Simulation summary

trigonal CdZnSe2 (cadmium zinc selenide) [#156]
functional: PBEsol
volume of the conventional unit cell: 101.2 Å³
number of formula units Z: 1
volume per atom: 25.29 Å³

rhombohedral Mg3ZnO4 (magnesium zinc oxide) [#166]
functional: MACE-MPA-0 (machine-learned potential)
unit-cell volume (hexagonal axes): 234.6 Å³
number of formula units Z: 3

bismuthinite (Bi2S3) [Pnma]
functional: HSEsol
cell volume V (20 atoms): 492.2 Å³
volume per atom: 24.61 Å³

AgAl5Te8 [C2]
functional: r²SCAN+rVV10
unit cell volume: 871.1 Å³
number of formula units Z: 2

alpha-tin
functional: r2SCAN
cell volume V: 283.2 Å³
number of atoms in the cell: 8

monoclinic CuSO3 [#11]
functional: MACE-MPA-0+D3(BJ) (machine-learned potential)
unit cell volume (Z = 4): 243.5 Å³
volume per atom: 12.18 Å³

hexagonal W4NiGaC2 (tungsten nickel gallium carbide) [#187]
functional: r2SCAN
volume of the conventional unit cell (8 atoms): 103.0 Å³
volume per atom: 12.88 Å³

rhombohedral Si19Te8 [#161]
functional: r²SCANh
volume of the unit cell (hexagonal axes): 3496 Å³
number of atoms in the cell: 162

orthorhombic BaCuScTe3 (barium copper scandium telluride) [#63]
functional: HSEsol
cell volume (24 atoms): 681.1 Å³

Hg2SeTe [P3m1]
functional: PET-OMat-S (machine-learned potential)
volume of the conventional unit cell: 135.6 Å³
number of formula units Z: 1
volume per atom: 33.91 Å³

cubic Ca6Sc2O (calcium scandium oxide) [#225]
functional: HISS
cell volume (Z = 4): 1138 Å³

monoclinic LiSbSe2 [#8]
functional: r2SCAN
unit cell volume (8 atoms): 195.4 Å³
volume per atom: 24.43 Å³

PtCd4 [I4/m]
functional: r2SCAN
unit cell volume: 189.4 Å³
number of atoms in the cell: 10

tetragonal Mg-Ni compound MgNi [#123]
functional: LDA
unit cell volume (2 atoms): 26.04 Å³

CsCl-type MgPd [Pm-3m]
functional: PBE
volume of the unit cell: 32.38 Å³
number of atoms in the cell: 2

GeTe2 [P-3m1]
functional: r²SCAN+rVV10
cell volume (3 atoms): 81.42 Å³
volume per atom: 27.14 Å³